Calculated properties

| crystal | symmetry | method | result |
|---|---|---|---|
| InGa5BAs7 | R3m | PET-OMAD-S (machine-learned potential) | volume of the unit cell (hexagonal axes) 929.2 Å³; number of atoms in the cell 42; volume per atom 22.12 Å³ |
| ferroelectric LiTaO3 | - | PBE | unit cell volume (hexagonal axes) 325.3 Å³; number of atoms in the cell 30 |
| HfAuCuZn | F-43m | SCAN | volume of the conventional unit cell (Z = 4) 248.1 Å³; volume per atom 15.50 Å³ |
| Cd2OS | C222 | HSE06 | volume of the unit cell 487.9 Å³; number of atoms in the cell 24 |